Simulation summary

Within r²SCAN, the Zr-Ir compound ZrIr$_{7}$ (Fm$\bar{3}$m) is found to have an ε″ (interband, 0.5 eV) of 92, an ε″ (interband, 0.75 eV) of 87, an ε″ (interband, 1 eV) of 44, an ε″ (interband, 1.25 eV) of 44, an ε″ (interband, 1.5 eV) of 39 and an ε″ (interband, 2 eV) of 30. the Ca-Pt-Sn compound Ca$_{3}$PtSn$_{5}$ (P$\bar{6}$2m) was studied in r²SCAN, where its ε″ (interband, 3 eV) equals 11 and its ε″ (interband, 5 eV) equals 6.5. the Pd-Ag-Au compound Pd$_{6}$AgAu$_{5}$ (P2/m) was studied in r²SCAN, where its ε″ (interband, 0.5 eV) equals 30, its ε″ (interband, 0.75 eV) equals 29, its ε″ (interband, 1 eV) equals 25, its ε″ (interband, 1.25 eV) equals 22, its ε″ (interband, 1.5 eV) equals 19 and its ε″ (interband, 2 eV) equals 15. Within r²SCAN, the Ca-Al-Sn compound Ca$_{2}$Al$_{3}$Sn (R$\bar{3}$m) is found to have an ε″ (interband, 3 eV) of 16 and an ε″ (interband, 5 eV) of 5.6. Within r²SCAN, BaIrP (Cmce) is found to have an ε″ (interband, 0.5 eV) of 15, an ε″ (interband, 0.75 eV) of 16, an ε″ (interband, 1 eV) of 11, an ε″ (interband, 1.25 eV) of 8.3, an ε″ (interband, 1.5 eV) of 11 and an ε″ (interband, 2 eV) of 14. MoNi4Pd (F-43m) was studied in r²SCAN, where its ε″ (interband, 3 eV) equals 20 and its ε″ (interband, 5 eV) equals 6.4. the Ta-Nb-V-Ru compound TaNbVRu (F$\bar{4}$3m) was studied in r²SCAN, where its ε″ (interband, 0.5 eV) equals 57, its ε″ (interband, 0.75 eV) equals 53, its ε″ (interband, 1 eV) equals 55, its ε″ (interband, 1.25 eV) equals 40, its ε″ (interband, 1.5 eV) equals 41 and its ε″ (interband, 2 eV) equals 41. LiIrSb (P4/nmm) was studied in r²SCAN, where its ε″ (interband, 0.5 eV) equals 16, its ε″ (interband, 0.75 eV) equals 3.7, its ε″ (interband, 1 eV) equals 4.4, its ε″ (interband, 1.25 eV) equals 8.6, its ε″ (interband, 1.5 eV) equals 11 and its ε″ (interband, 2 eV) equals 18. Within r²SCAN, the Cr-Fe compound CrFe$_{4}$ (Fmmm) is found to have an ε″ (interband, 3 eV) of 21 and an ε″ (interband, 5 eV) of 6.7. Within r²SCAN, Zr$_{3}$AlB$_{4}$ (zirconium aluminum boride) (Pmmm) is found to have an ε″ (interband, 0.5 eV) of 34, an ε″ (interband, 0.75 eV) of 33, an ε″ (interband, 1 eV) of 35, an ε″ (interband, 1.25 eV) of 27, an ε″ (interband, 1.5 eV) of 23 and an ε″ (interband, 2 eV) of 20. Within r²SCAN, CaNi$_{2}$RhB (calcium nickel rhodium boride) (P4/mmm) is found to have an ε″ (interband, 0.5 eV) of 18, an ε″ (interband, 0.75 eV) of 29, an ε″ (interband, 1 eV) of 43, an ε″ (interband, 1.25 eV) of 50, an ε″ (interband, 1.5 eV) of 41 and an ε″ (interband, 2 eV) of 20. Within r²SCAN, Y3CoC4 (P-1) is found to have an ε″ (interband, 0.5 eV) of 38, an ε″ (interband, 0.75 eV) of 34, an ε″ (interband, 1 eV) of 26, an ε″ (interband, 1.25 eV) of 24, an ε″ (interband, 1.5 eV) of 23 and an ε″ (interband, 2 eV) of 12. the Ag-Zn compound Ag$_{5}$Zn (R32) was studied in r²SCAN, where its ε″ (interband, 0.5 eV) equals 40, its ε″ (interband, 0.75 eV) equals 20, its ε″ (interband, 1 eV) equals 18, its ε″ (interband, 1.25 eV) equals 25, its ε″ (interband, 1.5 eV) equals 15 and its ε″ (interband, 2 eV) equals 4.1. the Mg-Rh-Bi compound MgRh$_{2}$Bi$_{4}$ (R$\bar{3}$m) was studied in r2SCAN+rVV10, where its ε″ (interband, 3 eV) equals 13 and its ε″ (interband, 5 eV) equals 8.3. Cu$_{4}$La$_{5}$As$_{4}$O$_{4}$Cl$_{2}$ (I4/mmm) was studied in r²SCAN, where its ε″ (interband, 0.5 eV) equals 8.6, its ε″ (interband, 0.75 eV) equals 15, its ε″ (interband, 1 eV) equals 5.5, its ε″ (interband, 1.25 eV) equals 1.4, its ε″ (interband, 1.5 eV) equals 2.5 and its ε″ (interband, 2 eV) equals 18. Within r²SCAN, the Ba-Ir-Au compound Ba$_{6}$Ir$_{2}$Au (P$\bar{3}$1m) is found to have an ε″ (interband, 3 eV) of 7.6 and an ε″ (interband, 5 eV) of 3.0. the Mg-Ag-In compound MgAg$_{6}$In$_{5}$ (C2/m) was studied in r²SCAN, where its ε″ (interband, 3 eV) equals 6.1 and its ε″ (interband, 5 eV) equals 2.7. AuBi$_{2}$As (gold bismuth arsenide) (R$\bar{3}$m) was studied in r2SCAN+rVV10, where its ε″ (interband, 3 eV) equals 4.8 and its ε″ (interband, 5 eV) equals 2.1. Within r²SCAN, CaYB12 (Fm-3m) is found to have an ε″ (interband, 3 eV) of 5.0 and an ε″ (interband, 5 eV) of 8.6. Ca$_{2}$PdGe (calcium palladium germanide) (P2$_{1}$/m) was studied in r²SCAN, where its ε″ (interband, 3 eV) equals 9.1 and its ε″ (interband, 5 eV) equals 4.9. Within r²SCAN, MgFeGe (magnesium iron germanide) (P4/nmm) is found to have an ε″ (interband, 3 eV) of 13 and an ε″ (interband, 5 eV) of 8.3. NbV$_{3}$Ga$_{2}$C$_{2}$ (niobium vanadium gallium carbide) (P3m1) was studied in r²SCAN, where its ε″ (interband, 3 eV) equals 18 and its ε″ (interband, 5 eV) equals 15. BaYTe₂ (R3m) was studied in r2SCAN+rVV10, where its ε″ (interband, 3 eV) equals 3.4 and its ε″ (interband, 5 eV) equals 8.5. Within r²SCAN, Mg3Ir2PtIn3 (P-62m) is found to have an ε″ (interband, 3 eV) of 9.6 and an ε″ (interband, 5 eV) of 8.7. the Ca-Pd-Sn compound CaPdSn$_{4}$ (P2$_{1}$/m) was studied in r²SCAN, where its ε″ (interband, 0.5 eV) equals 125, its ε″ (interband, 0.75 eV) equals 77, its ε″ (interband, 1 eV) equals 49, its ε″ (interband, 1.25 eV) equals 40, its ε″ (interband, 1.5 eV) equals 34 and its ε″ (interband, 2 eV) equals 22. the Mg-Ag compound Mg$_{3}$Ag$_{4}$ (I4/mmm) was studied in r²SCAN, where its ε″ (interband, 3 eV) equals 3.0 and its ε″ (interband, 5 eV) equals 2.6. Sc2Ir3PtSi4 (P-4m2) was studied in r²SCAN, where its ε″ (interband, 0.5 eV) equals 41, its ε″ (interband, 0.75 eV) equals 47, its ε″ (interband, 1 eV) equals 44, its ε″ (interband, 1.25 eV) equals 33, its ε″ (interband, 1.5 eV) equals 22 and its ε″ (interband, 2 eV) equals 13. Within r²SCAN, La$_{2}$Zn$_{5}$Ge (lanthanum zinc germanide) (Cmcm) is found to have an ε″ (interband, 3 eV) of 14 and an ε″ (interband, 5 eV) of 8.3. the Mg-Ir-Ga compound MgIrGa$_{4}$ (C2/m) was studied in r²SCAN, where its ε″ (interband, 0.5 eV) equals 58, its ε″ (interband, 0.75 eV) equals 37, its ε″ (interband, 1 eV) equals 34, its ε″ (interband, 1.25 eV) equals 29, its ε″ (interband, 1.5 eV) equals 26 and its ε″ (interband, 2 eV) equals 23. Within r²SCAN, the Mg-Ir-Cu compound Mg$_{6}$IrCu$_{5}$ (Cmmm) is found to have an ε″ (interband, 3 eV) of 7.0 and an ε″ (interband, 5 eV) of 4.2. Within r²SCAN, SrLaNi₂Sb₂ (P3̄m1) is found to have an ε″ (interband, 3 eV) of 6.6 and an ε″ (interband, 5 eV) of 9.1. Ca2NiSn6 (Amm2) was studied in r²SCAN, where its ε″ (interband, 0.5 eV) equals 51, its ε″ (interband, 0.75 eV) equals 35, its ε″ (interband, 1 eV) equals 35, its ε″ (interband, 1.25 eV) equals 28, its ε″ (interband, 1.5 eV) equals 21 and its ε″ (interband, 2 eV) equals 19.